Computed values

B2 MnNi (Pm-3m) by r²SCAN, quasi-harmonic to first order → mean linear thermal expansion coefficient at room temperature from r2SCAN 9.29 ppm/°C, mean αL (r²SCAN, 300–1000 K) 9.7 ppm/°C, r2SCAN-calculated mean Grüneisen constant at room temperature 1.35, αV BT (300 K, r²SCAN) 4.18 MPa/K